DFT results

[r²SCAN] monoclinic zirconium carbide (Zr10C9) [No. 15]: magnetic moment = 0.00 μB/formula unit
[r²SCAN] InTaBr3 [R-3]: total magnetic moment = 0.00 μB per formula unit
[r²SCAN] tetragonal Hf2Nb2BC3 [No. 123]: net magnetic moment = 0.00 μB/formula unit
[r²SCAN] tetragonal ScIn8 intermetallic [No. 139]: total spin moment = 0.00 μB/formula unit
[r²SCAN] monoclinic lanthanum chromium boride (La2Cr2B3) [No. 12] (remark: the magnetic order is undecided): total spin moment = 0.32 μB per formula unit
[AM05] MoBr3 [Pm-3m] (remark: not the ground state; doubtful): magnetic moment per formula unit = 0.00 μB
[r²SCAN] monoclinic Na2VO2(BO3) [No. 6]: magnetic moment = 0.00 μB per formula unit
[GGA-PBEsol] ScCrInC [P-6m2] (remark: another spin order may be lower): magnetic moment per formula unit = 1.30 μB
[HSE] Mg23RuMo8O48 [P1]: magnetic moment per formula unit = 0.00 μB
[r2SCAN+U] tetragonal nickel tungstate [No. 109] (remark: the magnetic order is undecided): total spin moment = 2.00 μB per formula unit
[GGA-PBE] hexagonal hafnium vanadium silicide (Hf9V4Si) [No. 194]: magnetic moment per formula unit = 0.00 μB
[r²SCAN] tetragonal Bi3ThO4F5 [No. 75]: magnetic moment = 0.00 μB per formula unit
[r²SCAN] Ti6NiC4 [Cmcm]: total magnetic moment = 0.00 μB per formula unit
[GGA-PBE] orthorhombic ScNi2Ga intermetallic [No. 62]: net magnetic moment = 0.00 μB per formula unit
[r²SCAN] hexagonal SrRh2Al3 intermetallic [No. 191]: net magnetic moment = 0.00 μB/formula unit
[r2SCAN+U+rVV10] orthorhombic Mn2GeO5 [No. 59]: net moment = 0.00 μB/formula unit
[r²SCAN] tetragonal strontium titanium chromium oxide (Sr4Ti2CrO10) [No. 139] (remark: another spin order may be lower): net magnetic moment = 2.01 μB per formula unit
[r2SCAN+rVV10] rhombohedral Nb10S16F3 [No. 160]: magnetic moment = 0.00 μB/formula unit
[GGA-PBE] orthorhombic Pd2In intermetallic [No. 62]: magnetic moment per formula unit = 0.00 μB
[HSE06+D3] hexagonal copper cobalt selenide (Cu2CoSe3) [No. 194]: magnetic moment per formula unit = 0.00 μB
[r²SCAN] cubic rubidium potassium aluminum fluoride (Rb2KAlF6) [No. 225]: net moment = 0.00 μB per formula unit
[GGA-PBE] tetragonal copper(II) sulfide [No. 129]: magnetic moment per formula unit = 0.00 μB
[r²SCAN] tetragonal lanthanum scandium tin oxide (La2ScSnO) [No. 123]: total magnetic moment = 0.00 μB/formula unit
[HSE] CsTlVF2Br4 [I-4m2] (remark: another spin order may be lower): net magnetic moment = 1.00 μB/formula unit